Li$_{3}$CuI$_{4}$ (space group I$\bar{4}$2m, No. 121) / r2SCAN+rVV10 / modulus of the iodine nuclear quadrupole coupling e²Qq/h 217 MHz / highest I NQR frequency 65.2 MHz
La3Ga5GeO14 (space group P321) / r2SCAN / modulus of the germanium nuclear quadrupole coupling e²Qq/h 11.1 MHz / highest Ge NQR frequency 1.84 MHz
Sc$_{2}$PdAl (space group P4/mmm, No. 123) / r2SCAN / modulus of the palladium nuclear quadrupole coupling e²Qq/h 59.9 MHz / highest Pd NQR frequency 18.0 MHz / EFG V$_{zz}$ (Al) -0.13 ×10²¹ V/m² / asymmetry parameter of the electric field gradient at Al 0.00 / modulus of the aluminum nuclear quadrupole coupling e²Qq/h 0.450 MHz / highest Al NQR frequency 0.135 MHz
Ba$_{9}$Zn$_{4}$N (space group I4/m, No. 87) / r2SCAN / modulus of the nitrogen nuclear quadrupole coupling e²Qq/h 0.439 MHz / highest N NQR frequency 0.329 MHz
Cu$_{5}$ZnGe (space group Cmmm, No. 65) / r2SCAN / modulus of the germanium nuclear quadrupole coupling e²Qq/h 31.8 MHz / highest Ge NQR frequency 5.22 MHz
NiCaP2O7 (space group P-1) / r2SCAN+U / modulus of the nickel nuclear quadrupole coupling e²Qq/h 17.1 MHz / highest Ni NQR frequency 8.54 MHz
Sr$_{2}$MgAu$_{3}$Ge$_{4}$ (space group P$\bar{4}$m2, No. 115) / r2SCAN / modulus of the magnesium nuclear quadrupole coupling e²Qq/h 3.87 MHz / highest Mg NQR frequency 1.16 MHz
vanadium(III) oxyfluoride (VOF) (space group Pnma, No. 62) / r2SCAN+U / modulus of the oxygen nuclear quadrupole coupling e²Qq/h 0.891 MHz / highest O NQR frequency 0.241 MHz / EFG V$_{zz}$ (F) -8.15 ×10²¹ V/m² / asymmetry parameter of the electric field gradient at F 0.49
La$_{2}$Ir$_{4}$CuSn$_{3}$ (space group P$\bar{4}$m2, No. 115) / r2SCAN / modulus of the copper nuclear quadrupole coupling e²Qq/h 5.73 MHz / highest Cu NQR frequency 2.86 MHz
NiAs-type manganese antimonide (space group P6$_{3}$/mmc, No. 194) / r2SCAN / modulus of the antimony nuclear quadrupole coupling e²Qq/h 50.5 MHz / highest Sb NQR frequency 15.2 MHz
barium lanthanum indate (BaLaInO$_{4}$) (space group P2$_{1}$/c, No. 14) / r2SCAN / modulus of the lanthanum nuclear quadrupole coupling e²Qq/h 57.3 MHz / highest La NQR frequency 11.3 MHz / EFG V$_{zz}$ (In) -5.59 ×10²¹ V/m² / asymmetry parameter of the electric field gradient at In 0.65 / modulus of the indium nuclear quadrupole coupling e²Qq/h 104 MHz / highest In NQR frequency 16.8 MHz
K$_{4}$UNb$_{3}$O$_{12}$ (space group Im$\bar{3}$m, No. 229) / r2SCAN+U / modulus of the niobium nuclear quadrupole coupling e²Qq/h 61.3 MHz / highest Nb NQR frequency 10.2 MHz
LaRu2Ga3 (space group Cmcm) / r2SCAN / modulus of the ruthenium nuclear quadrupole coupling e²Qq/h 89.7 MHz / highest Ru NQR frequency 25.9 MHz
Mg3HfIn4 (space group I4/mmm) / r2SCAN / modulus of the indium nuclear quadrupole coupling e²Qq/h 165 MHz / highest In NQR frequency 25.5 MHz
NbCoP (space group Pnma) / r2SCAN / modulus of the cobalt nuclear quadrupole coupling e²Qq/h 15.7 MHz / highest Co NQR frequency 3.06 MHz / EFG V$_{zz}$ (P) 2.06 ×10²¹ V/m² / asymmetry parameter of the electric field gradient at P 0.06
LiEu$_{2}$Fe$_{2}$N$_{3}$ (space group C2/c, No. 15) / r2SCAN / modulus of the europium nuclear quadrupole coupling e²Qq/h 277 MHz / highest Eu NQR frequency 77.4 MHz / EFG V$_{zz}$ (Fe) 8.90 ×10²¹ V/m² / asymmetry parameter of the electric field gradient at Fe 0.67